Simulation summary

Task: estimate the r2SCAN+rVV10 result for CaSb3 in P-1.
Answer: energy above hull (E_hull) 15 meV/atom, cohesive energy (E_coh) 3.18 eV atom⁻¹, DOS at EF 0.05 per eV per atom, unrenormalised electronic heat capacity coefficient 0.44 mJ/(mol K²), ρ 5.65 g/cm³ and formation energy E_f calculated with spin–orbit coupling (SOC) -0.534 eV atom⁻¹

Task: estimate the r²SCAN result for Hf2TaNi in P4/mmm.
Answer: energy above hull (E_hull) 94 meV/atom, cohesive energy (E_coh) 6.49 eV atom⁻¹, DOS at EF 0.67 per eV per atom, unrenormalised electronic heat capacity coefficient 6.32 mJ/(mol K²), ρ 13.83 g/cm³ and formation energy E_f calculated with spin–orbit coupling (SOC) -0.167 eV atom⁻¹

Q: What does r²SCAN give for the platinum zinc boride Pt₈ZnB₂ in C2/m?
A: The energy above hull (E_hull) is 97 meV/atom, the cohesive energy (E_coh) is 5.60 eV atom⁻¹, the DOS at EF is 0.42 per eV per atom, the unrenormalised electronic heat capacity coefficient is 11.0 mJ/(mol K²), the ρ is 17.9 g/cm³ and the formation energy E_f calculated with spin–orbit coupling (SOC) is -0.171 eV atom⁻¹.

Task: estimate the r²SCAN result for the La-Co-Ni compound La₁₂Co₆Ni in Im3̄.
Answer: energy above hull (E_hull) 130 meV/atom, cohesive energy (E_coh) 4.18 eV atom⁻¹, DOS at EF 0.91 per eV per atom, unrenormalised electronic heat capacity coefficient 40.9 mJ/(mol K²) and ρ 6.80 g/cm³